Crystal & Space group & System & Method & Remark & Result \\
\hline
4H-SnS2 & P63mc & F on S's site, site 2b at 1/3 2/3 0.38, in the growth that favours it most & r2SCAN+rVV10 with HSE06 band edges & further charges may be stable & defect formation energy at mid-gap 0.09 eV \\
Fe3Ni2Ir & Cmmm & - & r2SCAN & - & maximum spin moment within an atomic sphere 3.00 μB \\
Cd2Sn2Sb3As & C2 & - & HSE06 + spin-orbit coupling & - & Seebeck coefficient S of the undoped material at 300 K along the principal axis of lowest conductivity -104 μV/K; Seebeck coefficient S of the undoped material at 600 K along the principal axis of lowest conductivity -83 μV/K; Seebeck coefficient S of the undoped material at 900 K along the principal axis of lowest conductivity -78 μV/K \\
HgCd4Se5 & R3m & valence-band holes & r2SCAN + spin-orbit coupling & The undoped crystal's own electrons and holes change the coefficient by 10 μV/K or more up to 10¹⁸ per cm³ at 600 K and up to 10¹⁹ at 900 K, and the second set's often at heavier doping and lower temperature too. Those values, of which some even have their sign reversed, hang on the gap, and on giving electrons and holes the same relaxation time. r2SCAN usually makes a gap too narrow. HSE06 gives these bands a gap of 0.86 eV & thermoelectric power at 300 K and a carrier density of 1e+18 cm⁻³ 440 μV/K; thermoelectric power at 300 K and a carrier density of 1e+19 cm⁻³ 250 μV/K; thermoelectric power at 300 K and a carrier density of 1e+20 cm⁻³ 103 μV/K; thermoelectric power at 300 K and a carrier density of 1e+21 cm⁻³ 41 μV/K \\
Ba3SnRuO7 & I4mm & - & PBEsol+DMFT at 600 K & - & relative DMFT spectral weight of the magnetic ions at the poorer gap edge (taken as 0 for no gap or a gap set by a wide band) 0.00 % \\
UNbB4 & P6/mmm & - & r2SCAN & - & shortest B–B bond length 1.78 Å; nearest-neighbour bond length d(Nb–B) 2.45 Å; nearest-neighbour bond length d(U–B) 2.69 Å \\
Ag2PO3F & C2/c & - & r2SCAN + spin-orbit coupling & The undoped crystal's own electrons and holes change the coefficient by 10 μV/K or more up to 10¹⁸ per cm³ at 900 K, and the second set's often at heavier doping and lower temperature too. Those values hang on the gap, and on giving electrons and holes the same relaxation time. r2SCAN usually makes a gap too narrow. HSE06 gives these bands a gap of 2.65 eV; The holes are so heavy that they may hop rather than move in bands, which the calculation assumes & intrinsic conductivity normalised by the scattering time τ along the axis of highest σ at 900 K 0.0042 ×10¹⁸ per Ω m s; second-highest principal conductivity over scattering time at 900 K without doping 0.0035 ×10¹⁸ per Ω m s; lowest principal conductivity over scattering time at 900 K without doping 0.0033 ×10¹⁸ per Ω m s \\
Ir2GaGe2 (01-11) & P-3m1 & - & r2SCAN & - & work function 4.6 eV \\
Mg2NiCu & Fm-3m & - & r2SCAN-L & - & mean atomic volume 14 Å³/atom \\
P63/mmc MnTe(0001)/R3c Ag3AsSe3(11-20) interface & - & - & r2SCAN+rVV10 with HSE06 band edges & - & valence band step from the substrate to the film 0.34 eV; conduction band step from the substrate to the film 0.05 eV \\
MgPuO4 & P21/c & - & r2SCAN & - & hole effective mass along b 3.5 m_e; valence-band hole effective mass at an angle of 9° to c 3.8 m_e; mh* (9° from a*) 9.3 m_e \\
La3NiSi3 (0 1 0) & Imm2 & 10.8 Å thick film & PBEsol & - & theoretical Eg 0.0 eV \\